DFT results

With r2SCAN+rVV10, we obtain for monoclinic Cu3NaSe2 in C2/m a particle flatness (Wulff model) of 1.41, a Wulff area fraction of the main facet family of 30 %, a mean surface energy of the equilibrium morphology of 0.51 J/m2, a formation energy of a 5 nm nanoparticle of -0.358 eV atom⁻¹ and an ECS sphericity of 0.91.
Calculations on tetragonal Na4S4Zr in P42/nmc (face: (0 0 1)) with r2SCAN+rVV10 yield a particle flatness (Wulff model) of 1.